Simulation summary

Sr2Ag17 [R-3m] | r²SCAN | states at the Fermi level: 0.25 per eV per atom
SnTmLi [P6₃mc] | r²SCAN | states at the Fermi level: 0.17 per eV per atom
Rh₂YGe [P6₃/mmc] | r²SCAN | states at the Fermi level: 0.31 per eV per atom
RuNiFeGe [F4̄3m] | r²SCAN | states at the Fermi level: 1.18 per eV per atom
Pt₂RhMg₃ [P4/mmm] | r²SCAN | states at the Fermi level: 0.26 per eV per atom
Ga₅V₆ [P6₃/mmc] | r²SCAN | states at the Fermi level: 0.52 per eV per atom
SnCo₂Ti₂ [R3̄m] | r²SCAN | states at the Fermi level: 0.61 per eV per atom
In₂ZnLa [Cmcm] | r²SCAN | states at the Fermi level: 0.47 per eV per atom
PtRhLaP₂ [P4/nmm] | r²SCAN | states at the Fermi level: 0.38 per eV per atom
CoLaGe [Pnma] | r²SCAN | states at the Fermi level: 0.46 per eV per atom
Au₃PdSc₄ [Pmmm] | r²SCAN | states at the Fermi level: 0.62 per eV per atom
Ga₅AuCa₆ [Cmmm] | r²SCAN | states at the Fermi level: 0.49 per eV per atom